{"formula": "Si2BP", "sg": "#122", "xc": "perturbation theory (r²SCAN)", "optical dielectric constant (AMSET input)": 10.3}
{"formula": "ordered SrSe0.25S0.75", "sg": "#12", "xc": "perturbation theory (r²SCAN)", "optical dielectric constant (AMSET input)": 4.4}
{"formula": "Ga2SbSe4", "sg": "#126", "xc": "perturbation theory (r²SCAN)", "optical dielectric constant (AMSET input)": 8.4}
{"formula": "InCsSb2As2", "sg": "#20", "case": "temperature: 600, bands: hse06, carriers: electrons, doping: 19", "xc": "perturbation theory (r²SCAN)", "optical dielectric constant (AMSET input)": 9.1}
{"formula": "TiBa4O6", "sg": "#167", "xc": "perturbation theory (r²SCAN)", "optical dielectric constant (AMSET input)": 4.3}
{"formula": "ScAgTe2", "sg": "#186", "case": "temperature: 900, bands: hse06, carriers: electrons, doping: 19", "xc": "perturbation theory (r²SCAN)", "optical dielectric constant (AMSET input)": 10.6}
{"formula": "Ga4Se3", "sg": "Pnnm", "xc": "perturbation theory (r²SCAN)", "optical dielectric constant (AMSET input)": 11.8}
{"formula": "ordered Mg0.8Zn0.2Se", "sg": "#160", "xc": "perturbation theory (r²SCAN)", "optical dielectric constant (AMSET input)": 4.6}
{"formula": "La(CN2)Br", "sg": "P21/m", "xc": "perturbation theory (r²SCAN)", "optical dielectric constant (AMSET input)": 4.7}
{"formula": "zinc-blende GaP", "sg": "F-43m", "xc": "perturbation theory (r²SCAN)", "optical dielectric constant (AMSET input)": 9.3}